First-principles data

monoclinic RbCu3S2 (#12); DFT-r2SCAN; magnetic moment: 0.00 μB per formula unit
ZnCl2 (P-3m1); DFT-r2SCAN; magnetic moment: 0.00 μB per formula unit
monoclinic Ta2ReSe6 (#8); DFT-PBE; magnetic moment: 0.00 μB per formula unit
rhombohedral SrCoF6 (#148); DFT-r2SCAN; magnetic moment: 1.00 μB per formula unit
orthorhombic CuNH2 (#63); optB86b-vdW; magnetic moment: 0.00 μB per formula unit
LaMo2Si2C (P4/mmm); DFT-r2SCAN; magnetic moment: 0.00 μB per formula unit
tetragonal Mn3Pd6Pb (#123); DFT-r2SCAN; magnetic moment: 0.16 μB per formula unit
BaNi (R-3m); r2SCAN+rVV10 (remark: the magnetic order is undecided); magnetic moment: 0.00 μB per formula unit
orthorhombic Ta5B3 (#63); DFT-r2SCAN; magnetic moment: 0.00 μB per formula unit
hexagonal Sc4GeN3 (#194); DFT-r2SCAN; magnetic moment: 0.00 μB per formula unit
trigonal RuCo2Ag (#156); r2SCAN+rVV10 (remark: another spin order may be lower); magnetic moment: 3.42 μB per formula unit
TiVBr6 (P-31m); HSE06+D3(BJ); magnetic moment: 0.00 μB per formula unit
trigonal VSn3Se8 (#164); v2-sregTM (remark: another spin order may be lower); magnetic moment: 1.38 μB per formula unit
orthorhombic ThCo2Ni3 (#65); DFT-r2SCAN; magnetic moment: 3.4 μB per formula unit
Bi2FeOs3O14 (C2/m); DFT-r2SCAN; magnetic moment: 1.96 μB per formula unit
La11Se (P4/nmm); r2SCAN+rVV10; magnetic moment: 0.13 μB per formula unit
L12 MnNi3 (Pm-3m); DFT-r2SCAN; magnetic moment: 5.6 μB per formula unit
cubic NiCu (#221); optB86b-vdW; magnetic moment: 0.22 μB per formula unit
NbMnBC (Pnma); DFT-PBE; magnetic moment: 0.00 μB per formula unit
triclinic Sr8LaTa6O24 (#1); DFT-HSE06 (remark: the magnetic order is undecided); magnetic moment: 1.00 μB per formula unit
cubic CrFe4Pt (#216); DFT-PBEsol (remark: doubtful); magnetic moment: 5.88 μB per formula unit
rhombohedral Ba8Pt3P (#166); r2SCAN+rVV10; magnetic moment: 0.00 μB per formula unit
tetragonal Cs4BaI6 (#123); r2SCAN+rVV10; magnetic moment: 0.00 μB per formula unit
trigonal Cr2BiTe6 (#162); r2SCAN+rVV10 (remark: another spin order may be lower); magnetic moment: 4.85 μB per formula unit